Calculated properties

When AgCl4Cu3 (I-42m) is calculated with DFT-r2SCAN, the unit cell volume (16 atoms) is 333.8 Å³.
When LaPb2TaO6 (Pmm2) is calculated with PET-OMat-S (machine-learned potential), the unit cell volume (10 atoms) is 181.3 Å³ and the volume per atom is 18.13 Å³.
When niobium mononitride (NbN) (Fm-3m) is calculated with DFT-PBE, the unit cell volume is 86.98 Å³ and the number of formula units Z is 4.
When InPb (R-3m) is calculated with PET-MAD-S 1.6 (machine-learned potential), the unit cell volume (hexagonal axes, 6 atoms) is 173.0 Å³.
We ran DFT-PBEsol on molybdenum tetraboride (MoB4) (Immm) and found that its unit cell volume is 83.92 Å³ and its number of atoms in the cell is 10.
We ran r2SCAN+rVV10 on SeTeZr (C2/m) and found that its unit cell volume is 342.9 Å³ and its number of atoms in the cell is 12.
We ran r2SCAN+U+rVV10 on Cl4MnNa2 (Cmmm) and found that its unit cell volume (Z = 2) is 330.5 Å³.
When D03 Ta3W is calculated with DFT (LDA), the unit cell volume is 267.6 Å³, the number of formula units Z is 4 and the volume per atom is 16.72 Å³.